First-principles data

Ir2Sm2O7 pyrochlore was studied in r2SCAN, where its volume of the conventional unit cell equals 1093 Å³ and its number of atoms in the cell equals 88.
Within PET-OMAD-S (machine-learned potential), tetragonal Al2CuIr (space group P4/mmm) is found to have a volume of the conventional unit cell of 52.54 Å³ and a number of atoms in the cell of 4.
Within r2SCAN, monoclinic CoNaF4 (space group P21/c) is found to have a volume of the conventional unit cell of 149.4 Å³, a number of atoms in the cell of 12 and a volume per atom of 12.45 Å³.
monoclinic K4RbCsCl6 (space group C2/m) was studied in PET-OMat-S (machine-learned potential), where its volume of the conventional unit cell (24 atoms) equals 844.8 Å³.
tetragonal In5P2AsSb2 (space group I-4m2) was studied in PET-OMAD-S+D3(BJ) (machine-learned potential), where its volume of the conventional unit cell (20 atoms) equals 569.4 Å³ and its volume per atom equals 28.47 Å³.
monoclinic C7H8N4S (space group P21) was studied in HSE06+D3, where its volume of the conventional unit cell (Z = 2) equals 404.7 Å³.
Within HSE06, monoclinic BiCsH (space group C2/m) is found to have a volume of the conventional unit cell of 459.6 Å³ and a number of formula units Z of 4.
rhombohedral Al4PAs2Sb (space group R3m) was studied in LDA, where its volume of the conventional unit cell (hexagonal axes) equals 560.2 Å³ and its number of formula units Z equals 3.
Within CHGNet 0.3.0 (machine-learned potential), orthorhombic Ni2IrFe (space group Pmm2) is found to have a volume of the conventional unit cell (8 atoms) of 94.73 Å³.
Within LDA, tetragonal Mg2BaP2 (space group I4/mmm) is found to have a volume of the conventional unit cell of 226.8 Å³ and a number of atoms in the cell of 10.
Within r2SCAN, orthorhombic MoTaLiO6 (space group Pbcn) is found to have a volume of the conventional unit cell of 399.2 Å³ and a number of atoms in the cell of 36.
Within PBE, tetragonal SnHf3O8 (space group P-4m2) is found to have a volume of the conventional unit cell of 137.3 Å³, a number of atoms in the cell of 12 and a volume per atom of 11.44 Å³.